compound & symmetry & theory & remark & B/G ratio & longitudinal elastic wave velocity (v$_{l}$) [km/s] & sound velocity v$_{T}$ (shear mode) [km/s] & average sound velocity [km/s] & θ$_{Debye}$ [K] & κ$_{ph}$,min [W/mK] \\
\hline
MoAlP & I4mm & r2SCAN meta-GGA & metallic, and in good metals electrons carry most of the heat & 1.19 & 7.83 & 4.94 & 5.43 & 673 & 1.7 \\
CrFe2Ir9 & P4/mmm & r2SCAN meta-GGA & metallic, and in good metals electrons carry most of the heat & 1.71 & 5.35 & 3.07 & 3.41 & 423 & 1.1 \\